First-principles data

When the complex formed by a Ge substitutional on Zr and the Zr vacancy (GeZr–VZr) in monoclinic zirconium(IV) oxide is calculated with r2SCAN (remark: Ge_Zr–v_Zr(-4) may not be converged), the lowest energy found relative to the nearest pair (charge -4, 4.56 Å apart) is 0.62 eV.
We ran r2SCAN on the complex formed by a Si substitutional on Sc and the O vacancy (SiSc–VO) in C-type scandium sesquioxide and found that its lowest energy found relative to the nearest pair (charge +3, 3.68 Å apart) is 1.25 eV, its lowest energy found relative to the nearest pair (charge +3, 3.9 Å apart) is 1.51 eV, its lowest energy found relative to the nearest pair (charge +3, 4.16 Å apart) is 1.22 eV, its lowest energy found relative to the nearest pair (charge +3, 4.17 Å apart) is 1.18 eV, its lowest energy found relative to the nearest pair (charge +3, 4.18 Å apart) is 1.30 eV and its lowest energy found relative to the nearest pair (charge +3, 4.2 Å apart) is 1.39 eV.
When the complex formed by a F substitutional on O and the Mg vacancy (FO–VMg) in magnesium monoxide (No. 225) is calculated with r2SCAN, the lowest energy found relative to the nearest pair (charge -1, 3.64 Å apart) is 0.77 eV and the lowest energy found relative to the nearest pair (charge -1, 4.7 Å apart) is 0.69 eV.
When the complex formed by a Cl substitutional on Se and a P substitutional on Se (ClSe–PSe) in 2H-tungsten(IV) selenide is calculated with r2SCAN, the lowest energy found relative to the nearest pair (charge 0, 4.68 Å apart) is 0.04 eV and the lowest energy found relative to the nearest pair (charge 0, 4.93 Å apart) is 0.30 eV.
We ran r2SCAN on the complex formed by a Ga substitutional on Al and a Zn substitutional on Al (GaAl–ZnAl) in wurtzite aluminium nitride and found that its lowest energy found relative to the nearest pair (charge -1, 4.37 Å apart) is -0.03 eV.
We ran r2SCAN on the complex formed by a Cd substitutional on Ga and a P substitutional on N (CdGa–PN) in wurtzite gallium mononitride (No. 186) (remark: Cd_Ga–P_N can rearrange into a lower defect) and found that its lowest energy found relative to the nearest pair (charge -1, 3.23 Å apart) is -0.54 eV, its lowest energy found relative to the nearest pair (charge -1, 3.73 Å apart) is -0.33 eV, its lowest energy found relative to the nearest pair (charge -1, 3.74 Å apart) is -0.27 eV and its lowest energy found relative to the nearest pair (charge -1, 4.54 Å apart) is -0.13 eV.
We ran r2SCAN on the complex formed by a Ga substitutional on Si and a Si-on-C antisite defect (GaSi–SiC) in 4H-carborundum (remark: Ga_Si–Si_C can rearrange into a lower defect) and found that its lowest energy found relative to the nearest pair (charge -1, 3.61 Å apart) is -0.26 eV.
When the complex formed by an O substitutional on N and a P substitutional on Si (ON–PSi) in β-trisilicon tetranitride is calculated with r2SCAN, the lowest energy found relative to the nearest pair (charge +2, 3.38 Å apart) is -0.79 eV and the lowest energy found relative to the nearest pair (charge +2, 3.91 Å apart) is -0.80 eV.
We ran r2SCAN on the complex formed by a F substitutional on O and a Li substitutional on Be (FO–LiBe) in wurtzite beryllium monoxide (No. 186) and found that its lowest energy found relative to the nearest pair (charge 0, 2.72 Å apart) is 0.52 eV, its lowest energy found relative to the nearest pair (charge 0, 3.15 Å apart) is 0.62 eV, its lowest energy found relative to the nearest pair (charge 0, 3.16 Å apart) is 0.63 eV and its lowest energy found relative to the nearest pair (charge 0, 3.83 Å apart) is 0.66 eV.